Calculated properties

r2SCAN run on SrCa2Al9 (space group R-3m) finished: abs(C_Q) for Ca = 0.280 MHz, highest Ca NQR frequency = 0.060 MHz
r2SCAN+rVV10 run on potassium lithium magnesium bromide (K3Li3MgBr8) (space group R-3m) finished: abs(C_Q) for Li = 0.017 MHz, highest Li NQR frequency = 0.008 MHz, V_zz at the Mg nucleus = 0.21 ×10²¹ V/m², Mg quadrupolar asymmetry parameter η_Q = 0.00, abs(C_Q) for Mg = 1.03 MHz, highest Mg NQR frequency = 0.310 MHz
r2SCAN+rVV10 run on cesium lutetium manganese selenide (CsLuMnSe3) (space group Cmcm) finished: abs(C_Q) for Lu = 686 MHz, highest Lu NQR frequency = 145 MHz, V_zz at the Mn nucleus = -3.22 ×10²¹ V/m², Mn quadrupolar asymmetry parameter η_Q = 0.13, abs(C_Q) for Mn = 25.7 MHz, highest Mn NQR frequency = 7.68 MHz
r2SCAN+rVV10 run on francium rubidium copper oxide (Fr2Rb2CuO2) (space group C2/m) finished: abs(C_Q) for O = 3.36 MHz, highest O NQR frequency = 1.01 MHz